Simulation summary

Sn2CaS3 (space group No. 164) by PBEsol => unit cell volume 141.9 Å³, number of formula units Z 1
CuIrW2 (space group No. 25) by PET-OMat-S (machine-learned potential) => unit cell volume (4 atoms) 58.76 Å³
MnPa2Si4 (space group No. 38) by r2SCAN => unit cell volume 253.8 Å³, number of formula units Z 2, volume per atom 18.13 Å³
Rb3FrI4 (space group No. 65) by PET-MAD-S 1.6 (machine-learned potential) => unit cell volume 866.8 Å³, number of formula units Z 2
TiS (space group No. 194) by PBEsol => unit cell volume 57.07 Å³, number of formula units Z 2, volume per atom 14.27 Å³
PtSrAs2O8 (space group No. 12) by r2SCAN => unit cell volume 327.9 Å³, number of formula units Z 2
TaLiTe2 (space group No. 194) by PBEsol => unit cell volume (8 atoms) 175.8 Å³
KNi2As2 (space group P-3m1) by r2SCAN => unit cell volume 101.1 Å³, number of atoms in the cell 5, volume per atom 20.21 Å³
MoB2 (space group P63/mmc) by PBEsol => unit cell volume 56.21 Å³, number of formula units Z 2
ZnInAlTiN4 (space group Pc) by r2SCAN => unit cell volume (16 atoms) 198.1 Å³, volume per atom 12.38 Å³
W2SiP (space group No. 99) by HSEsol => unit cell volume 54.25 Å³, number of formula units Z 1
C10H6O6 (space group No. 15) by r2SCAN+D4 => unit cell volume (Z = 4) 865.5 Å³
NaSH (space group P4/nmm) by PET-OMAD-S+D3(BJ) (machine-learned potential) => unit cell volume 101.7 Å³, number of formula units Z 2
NbCu2 (space group I4/mmm) by SevenNet-0 (machine-learned potential) => unit cell volume 84.40 Å³, number of atoms in the cell 6
GdTe2O5Cl (space group No. 139) by r2SCAN+rVV10 => unit cell volume 511.2 Å³, number of formula units Z 4
PdLaGe (space group No. 194) by r2SCAN => unit cell volume 139.0 Å³, number of atoms in the cell 6
C7Si (space group P3m1) by PET-OMAD-S (machine-learned potential) => unit cell volume (Z = 1) 53.99 Å³, volume per atom 6.749 Å³
YRhH3 (space group Cmcm) by r2SCAN => unit cell volume (20 atoms) 200.6 Å³
ZrH2B2O4 (space group No. 115) by r2SCAN+D4 => unit cell volume 141.0 Å³, number of atoms in the cell 9
AlCdCuTe3 (space group No. 8) by r2SCAN+rVV10 => unit cell volume 352.2 Å³, number of formula units Z 2
Au2Cs3Br (space group No. 63) by r2SCAN+rVV10 => unit cell volume 974.9 Å³, number of formula units Z 4
Nb3N2 (space group R-3c) by r2SCAN+rVV10 => unit cell volume (hexagonal axes) 370.8 Å³, number of formula units Z 6
CaNiN (space group P4/mmm) by PBEsol => unit cell volume (3 atoms) 43.50 Å³, volume per atom 14.50 Å³
BiAg2BaP (space group No. 129) by r2SCAN+rVV10 => unit cell volume (10 atoms) 248.1 Å³
CsPbCO3H (space group P-6m2) by PBEsol => unit cell volume 122.2 Å³, number of formula units Z 1
CaSr3 (space group Pm-3m) by PBEsol => unit cell volume 196.8 Å³, number of formula units Z 1, volume per atom 49.20 Å³
InMgTe2I (space group No. 10) by PET-OMAD-S (machine-learned potential) => unit cell volume (5 atoms) 157.1 Å³
W3FeCeO12 (space group No. 2) by r2SCAN+U => unit cell volume (Z = 4) 911.9 Å³, volume per atom 13.41 Å³
AuPt3 (space group No. 221) by r2SCAN+rVV10 => unit cell volume 62.36 Å³, number of atoms in the cell 4
GaCuLaMg (space group No. 216) by MS2 => unit cell volume (16 atoms) 333.4 Å³
InCu2BS4 (space group No. 82) by r2SCAN => unit cell volume 279.4 Å³, number of formula units Z 2
CaNbF7 (space group P21/m) by r2SCAN => unit cell volume 216.9 Å³, number of atoms in the cell 18, volume per atom 12.05 Å³